r2SCAN meta-GGA gives Zn₂Au₂Sr (I4/mmm, no. 139) a worst-axis resistivity scaling figure of merit ρ0 × λ of 20.1 ×10⁻¹⁶ Ω m².
r2SCAN meta-GGA gives Sn₂AlY (P4/mmm, no. 123) a worst-axis resistivity scaling figure of merit ρ0 × λ of 11.1 ×10⁻¹⁶ Ω m².
r2SCAN meta-GGA gives CuCaGe₃ (C2/m, no. 12) a worst-axis resistivity scaling figure of merit ρ0 × λ of 54.8 ×10⁻¹⁶ Ω m².
r2SCAN meta-GGA predicts that Al₂NbZr (P4/mmm, no. 123) has a worst-axis resistivity scaling figure of merit ρ0 × λ of 11.4 ×10⁻¹⁶ Ω m².
r2SCAN+U predicts that TlNp2F8 (C2/m) has a worst-axis resistivity scaling figure of merit ρ0 × λ of 330 ×10⁻¹⁶ Ω m².
r2SCAN meta-GGA predicts that SrNiPdSi2 (I-4m2) has a worst-axis resistivity scaling figure of merit ρ0 × λ of 12.3 ×10⁻¹⁶ Ω m².
r2SCAN meta-GGA gives Sn₄PdNiCa₂ (Amm2, no. 38) a worst-axis resistivity scaling figure of merit ρ0 × λ of 20.2 ×10⁻¹⁶ Ω m².
r2SCAN meta-GGA predicts that Pt₂MnZr (I4/mmm, no. 139) has a worst-axis resistivity scaling figure of merit ρ0 × λ of 41.6 ×10⁻¹⁶ Ω m².